Q: What does HISS give for Zr3NbTi4Ge4 (Amm2)?
A: The volume of the unit cell is 416.5 Å³, the number of formula units Z is 2 and the volume per atom is 17.35 Å³.

Q: What does PET-OMat-S (machine-learned potential) give for Mg2PdAl (P63/mmc)?
A: The unit cell volume is 146.1 Å³ and the number of formula units Z is 2.

Task: estimate the MACE-MPA-0 (machine-learned potential) result for AgCu2MnSe4 (P1).
Answer: unit cell volume 369.4 Å³, number of formula units Z 2 and volume per atom 23.09 Å³

Q: What does r²SCAN give for orthorhombic Fe5Sn (No. 65)?
A: The unit cell volume is 159.5 Å³ and the number of atoms in the cell is 12.

Q: What does PET-MAD-S 1.6 (machine-learned potential) give for tetragonal Ti2Pt2In (No. 127)?
A: The unit cell volume is 171.6 Å³, the number of formula units Z is 2 and the volume per atom is 17.16 Å³.

Task: estimate the r²SCAN result for rhombohedral V3AuC2 (No. 166).
Answer: cell volume V (hexagonal axes, 108 atoms) 1217 Å³

Q: What does r²SCAN+rVV10 give for monoclinic C14H15NO3 (No. 4)?
A: The unit-cell volume is 596.6 Å³ and the number of formula units Z is 2.

Q: What does r²SCAN+U+rVV10 give for rhombohedral BiNi2TiO6 (No. 146)?
A: The volume of the unit cell (hexagonal axes, 60 atoms) is 666.0 Å³.

Task: estimate the r²SCAN result for hexagonal Sc3PtAl3Si2 (No. 189).
Answer: unit cell volume 153.8 Å³ and number of atoms in the cell 9

Task: estimate the r²SCAN+rVV10 result for orthorhombic Li2CdCl4 (No. 65).
Answer: unit cell volume 282.7 Å³ and number of atoms in the cell 14

Task: estimate the GGA-PBEsol result for orthorhombic SrPtH4 (No. 71).
Answer: unit cell volume 142.0 Å³ and number of formula units Z 2

Task: estimate the PBEsol+D3(BJ) result for ZnGeAs2 (R3m).
Answer: unit cell volume (hexagonal axes, 12 atoms) 262.8 Å³

Task: estimate the HSE06+D3 result for monoclinic C6H12 (No. 14).
Answer: volume of the unit cell 545.7 Å³ and number of atoms in the cell 72

Q: What does r²SCAN give for monoclinic Ce2UNpN4 (No. 10)?
A: The cell volume V is 124.6 Å³ and the number of formula units Z is 1.

Task: estimate the HSE06+D3 result for tetragonal PbHfO4 (No. 88).
Answer: conventional cell volume (24 atoms) 279.6 Å³

Q: What does HSE give for monoclinic Ba4W2SO7 (No. 12)?
A: The cell volume (28 atoms) is 466.8 Å³ and the volume per atom is 16.67 Å³.

Task: estimate the DFT-LDA result for trigonal Sn2S3Te (No. 156).
Answer: volume of the conventional unit cell 141.1 Å³, number of formula units Z 1 and volume per atom 23.51 Å³

Task: estimate the SevenNet-l3i5 (machine-learned potential) result for Ir2PdNiSi4 (Pm).
Answer: unit cell volume 113.3 Å³, number of formula units Z 1 and volume per atom 14.16 Å³

Q: What does HSE give for orthorhombic Ga3SbP2 (No. 44)?
A: The unit cell volume is 275.0 Å³ and the number of atoms in the cell is 12.

Q: What does r²SCAN+rVV10 give for orthorhombic AgSbS (No. 62)?
A: The unit cell volume (12 atoms) is 319.1 Å³.

Q: What does r²SCAN give for tetragonal cadmium germanium nitride (CdGeN2) (No. 92)?
A: The volume of the conventional unit cell is 215.5 Å³ and the number of formula units Z is 4.

Q: What does r²SCAN give for triclinic Mg3Mo2O8(SeO3) (No. 2)?
A: The unit cell volume is 410.7 Å³, the number of atoms in the cell is 34 and the volume per atom is 12.08 Å³.

Q: What does GGA-PBE give for CeIr2B2C (I4/mmm)?
A: The cell volume is 153.8 Å³ and the number of formula units Z is 2.

Q: What does WC give for tetragonal RbMgH2F (No. 123)?
A: The unit cell volume is 68.04 Å³ and the number of atoms in the cell is 5.

Task: estimate the PET-MAD-S 1.6 (machine-learned potential) result for monoclinic Ge6S3SeTe2 (No. 12).
Answer: cell volume 552.9 Å³, number of atoms in the cell 24 and volume per atom 23.04 Å³

Task: estimate the r²SCAN+rVV10 result for rhombohedral CaPtCu2 (No. 160).
Answer: unit cell volume (hexagonal axes) 224.0 Å³ and number of formula units Z 3

Q: What does r²SCAN give for kagome iron monostannide (No. 191)?
A: The unit cell volume is 110.3 Å³ and the number of formula units Z is 3.

Task: estimate the rVV10 result for triclinic C17H13F3O5S (No. 2).
Answer: conventional cell volume 786.8 Å³, number of atoms in the cell 78 and volume per atom 10.09 Å³

Task: estimate the r²SCAN result for trigonal Ca2SF2 (No. 164).
Answer: conventional cell volume 86.30 Å³, number of formula units Z 1 and volume per atom 17.26 Å³

Task: estimate the DFT-LDA result for AlB2N3 (Cm).
Answer: cell volume V 214.9 Å³ and number of atoms in the cell 24

Task: estimate the SevenNet-0 (machine-learned potential) result for L12 titanium trialuminide (No. 221).
Answer: cell volume V (Z = 1) 63.01 Å³

Task: estimate the PET-OMAD-S (machine-learned potential) result for post-perovskite CaPtO3.
Answer: volume of the unit cell (20 atoms) 225.8 Å³